DFT results

- Lu4Al2O9 (space group P21/c): r²SCAN me* (DOS) 0.42 mₑ, Nc at 300 K 6.9e+18 cm⁻³, ΔE to next CB 1.11 eV, hole eff. mass 11 mₑ, mdh* 14 mₑ, effective density of states for holes at T = 300 K 1.3e+21 cm⁻³
- Ga4CuNi2Ca (space group R-3m, no. 166): r²SCAN small-sphere absorption in water over the 400–700 nm range 22 μm²/μm³, small-sphere absorption in water over the 700–1350 nm range 5.3 μm²/μm³
- YSc3Zn2 (space group Pmc21): r²SCAN imaginary part of the interband dielectric function at 3 eV 10, imaginary part of the interband dielectric function at 5 eV 4.4
- LaYS3 (space group Pnma), at 600 K: r²SCAN+rVV10 cubic-to-harmonic force ratio in percent at classical thermal displacements 25, four-phonon share of heat-carrying phonon scattering in per cent 28, wave-like tunneling share of κL in percent 42
- copper dialuminide (CuAl2) (space group I4/mmm, no. 139): r²SCAN imaginary part of the interband dielectric function at 3 eV 12, imaginary part of the interband dielectric function at 5 eV 4.8
- CdBeS2 (space group I-42d), (110) surface, ending in S over CdBe, from the bulk band edges: r²SCAN surface ionisation energy 6.38 eV
- GaInAuLa (space group F-43m, no. 216): r²SCAN atomic volume 23.2 Å3/atom
- K2HSI (space group P2_1/m, no. 11): LDA calculated Eg 3.47 eV
- Zn2Ga8Sn (space group Cmmm): r²SCAN density of states at the Fermi level with spin-orbit coupling 0.37 per eV per atom
- CrVNb (space group Imma, no. 74): r²SCAN+DMFT at 600 K with a fixed double counting, paramagnetic gap in the paramagnetic DMFT spectral function 0.0 eV, mass enhancement m*/m from DFT+DMFT 1.18, electronic specific heat coefficient γ per formula unit from dynamical mean-field theory 3.8 mJ/(mol K²), highest DMFT-calculated instantaneous local moment along the quantization axis 1.95 Bohr magnetons, largest long-time local moment (z component, paramagnetic DMFT) 0.08 Bohr magnetons
- Zn9Sc2La (space group R-3m, no. 166): r²SCAN hyperbolic window width 0.00 eV, mean ε2 over 800–2500 nm (interband only, no Drude term) 39
- ScPdYSe3 (space group Cmcm, no. 63): r²SCAN 4d orbital population per Y atom (occupied states) 1.8, 4d orbital population per Pd atom (occupied states) 9.3, band center ε_4d − E_VBM of occupied Pd states -2.78 eV, 3d orbital population per Sc atom (occupied states) 1.7, band center ε_3d − E_VBM of occupied Sc states -3.16 eV, 4p orbital population per Se atom (occupied states) 4.7
- ZrPtBa2O6 (space group Fm-3m, no. 225), antisite Pt on the Ba sublattice: r²SCAN with HSE06 band edges N_unpaired (q = +1) 1, N_unpaired (q = 0) 0.00
- FeTaTe3 (space group P21/m): r²SCAN+rVV10 minimum Fe–Te interatomic distance 2.55 Å, minimum Ta–Te interatomic distance 2.77 Å
- SrAlCmO4 (space group I4mm, no. 107): r²SCAN strontium electric field gradient (Vzz) -3.65 ×10²¹ V/m², (Vxx − Vyy)/Vzz at the Sr site 0.00, unsigned quadrupole coupling constant (QCC) of Sr 26.9 MHz, highest Sr NQR frequency 4.49 MHz, aluminum electric field gradient (Vzz) 1.44 ×10²¹ V/m², (Vxx − Vyy)/Vzz at the Al site 0.00
- Ba2PN3 (space group P-1, no. 2), at a temperature of 600 K: r²SCAN frequency ω at which the normalized cumulative κL reaches 50% 48 cm⁻¹, frequency ω at which the normalized cumulative κL reaches 90% 620 cm⁻¹
- NaNCO (space group R3m, no. 160), P on the N site, on 1 of 8 sublattice sites: r²SCAN+rVV10 calculated widest gap in the density of states around EF 3.607 eV, calculated HOMO-LUMO gap 3.607 eV
- Pd6WMg (space group P4/mmm, no. 123), neutral Mg vacancy defect, relative to the pure elements, supercell of 32 atoms: PET-OMAD-S (machine-learned potential) formation energy 3.09 eV
- α-lead monoxide (space group P4/nmm, no. 129), +1.6% uniaxial deformation along [100], cell otherwise fixed: LDA E(ε) − E(0) 1.053 meV atom⁻¹, longitudinal stress in uniaxial tension (+) or compression (−) 1.315 GPa
- AlBiCa2O6 (space group P2_1/c, no. 14): r²SCAN unsigned quadrupole coupling constant (QCC) of Bi 45.8 MHz, highest Bi NQR frequency 7.08 MHz, aluminum electric field gradient (Vzz) -0.181 ×10²¹ V/m², (Vxx − Vyy)/Vzz at the Al site 0.43, unsigned quadrupole coupling constant (QCC) of Al 0.641 MHz, highest Al NQR frequency 0.186 MHz
- Np2UO6 (space group Immm, no. 71): r²SCAN shifted to the HSE06 gap calculated absorption threshold measured from the band-gap energy 0.05 eV, direct-transition absorption onset at α = 10 × 10⁴ cm⁻¹ 2.02 eV, theoretical maximum power conversion efficiency of a 0.5 μm thick solar cell from direct absorption 22.1 %
- VTiHfN3 (space group P3m1, no. 156), -0.8% equibiaxial strain in (0001): GGA-PBEsol frequency of the lowest Γ-point optical mode (negative values denote imaginary frequencies) 143.0 cm⁻¹
- Be2CdSe3 (space group Fdd2): HLE17 electron effective mass m* 0.25 mₑ
- ThRu2B2 (space group Fddd): r²SCAN 2p orbital population per B atom (occupied states) 2.3, centroid of the occupied B 2p PDOS (EF = 0) -3.62 eV